First-principles data

Ni5AsSe2 [I4/mmm] / r²SCAN+rVV10 / average QTAIM charge of Ni 0.16 e / average QTAIM charge of As -0.17 e / average QTAIM charge of Se -0.33 e
Mn2PdS4 [Fd-3m] / DFT (r2SCAN) / average QTAIM charge of Mn 1.32 e / average QTAIM charge of Pd 0.34 e / average QTAIM charge of S -0.74 e
C12H18MoN6O3 [R-3] / r²SCAN+rVV10 / average QTAIM charge of Mo 2.68 e / average QTAIM charge of C 0.53 e / average QTAIM charge of O -0.99 e / average QTAIM charge of N -1.34 e / average QTAIM charge of H 0.11 e
TlAc(SeO4)2 [C2/m] / DFT (r2SCAN) / average QTAIM charge of Tl 0.89 e / average QTAIM charge of Ac 2.45 e / average QTAIM charge of Se 2.96 e / average QTAIM charge of O -1.16 e
CuNbO3 [Pnma] / DFT (r2SCAN) / average QTAIM charge of Cu 0.85 e / average QTAIM charge of Nb 2.83 e / average QTAIM charge of O -1.23 e
CdInSbSe [R3m] / r²SCAN+rVV10 / average QTAIM charge of Cd 0.70 e / average QTAIM charge of In 0.66 e / average QTAIM charge of Sb -0.52 e / average QTAIM charge of Se -0.83 e
Sc3HfCu4 [R-3m] / DFT (r2SCAN) / average QTAIM charge of Sc 1.50 e / average QTAIM charge of Hf 1.34 e / average QTAIM charge of Cu -1.46 e
TaIrZn [P-62m] / DFT (r2SCAN) / average QTAIM charge of Ta 1.34 e / average QTAIM charge of Ir -1.47 e / average QTAIM charge of Zn 0.13 e
K2UO2F4 [C2/m] / DFT (r2SCAN) / average QTAIM charge of K 0.91 e / average QTAIM charge of U 3.14 e / average QTAIM charge of O -0.97 e / average QTAIM charge of F -0.75 e
Y3ZnGa3Ge2 [P-62m] / DFT (r2SCAN) / average QTAIM charge of Y 1.57 e / average QTAIM charge of Zn -0.45 e / average QTAIM charge of Ga -0.42 e / average QTAIM charge of Ge -1.50 e
C9H4OF4 [P1] / r²SCAN+rVV10 / average QTAIM charge of C 0.38 e / average QTAIM charge of O -1.15 e / average QTAIM charge of F -0.67 e
SrLuCuSe3 [Cmcm] / DFT (r2SCAN) / average QTAIM charge of Sr 1.53 e / average QTAIM charge of Lu 1.91 e / average QTAIM charge of Cu 0.29 e / average QTAIM charge of Se -1.24 e
Ca2MgAg3Ga4 [P-4m2] / DFT (r2SCAN) / average QTAIM charge of Ca 1.41 e / average QTAIM charge of Mg 1.48 e / average QTAIM charge of Ag -0.86 e / average QTAIM charge of Ga -0.43 e
AgPSe4 [P-1] / r²SCAN+rVV10 / average QTAIM charge of Ag 0.42 e / average QTAIM charge of P 0.54 e / average QTAIM charge of Se -0.24 e
Ca3Mg4In4 [Immm] / DFT (r2SCAN) / average QTAIM charge of Ca 1.36 e / average QTAIM charge of Mg 1.31 e / average QTAIM charge of In -2.33 e
NaIn5I6 [C2/m] / r²SCAN+rVV10 / average QTAIM charge of Na 0.87 e / average QTAIM charge of In 0.63 e / average QTAIM charge of I -0.67 e
BaY2S4 [Pnma] / r²SCAN+rVV10 / average QTAIM charge of Ba 1.48 e / average QTAIM charge of Y 2.04 e / average QTAIM charge of S -1.39 e
LiAgInF5 [C2/c] / DFT (r2SCAN) / average QTAIM charge of Li 0.91 e / average QTAIM charge of Ag 0.80 e / average QTAIM charge of In 2.20 e / average QTAIM charge of F -0.78 e
Y4NiTe2Se [P2/m] / r²SCAN+rVV10 / average QTAIM charge of Y 1.65 e / average QTAIM charge of Ni -2.21 e / average QTAIM charge of Te -1.42 e / average QTAIM charge of Se -1.56 e
ScNi2In2 [P4/nmm] / DFT (r2SCAN) / average QTAIM charge of Sc 1.58 e / average QTAIM charge of Ni -0.66 e / average QTAIM charge of In -0.13 e
Zr3Se [I-4] / DFT (r2SCAN) / average QTAIM charge of Zr 0.56 e / average QTAIM charge of Se -1.67 e
LiCa2Pt4Ge3 [P-4m2] / DFT (r2SCAN) / average QTAIM charge of Li 0.85 e / average QTAIM charge of Ca 1.45 e / average QTAIM charge of Pt -1.12 e / average QTAIM charge of Ge 0.24 e
MgW2Rh9 [P4/mmm] / DFT (r2SCAN) / average QTAIM charge of Mg 1.61 e / average QTAIM charge of W 1.15 e / average QTAIM charge of Rh -0.43 e
GaAsO4 [C2221] / DFT (r2SCAN) / average QTAIM charge of Ga 2.03 e / average QTAIM charge of As 2.90 e / average QTAIM charge of O -1.23 e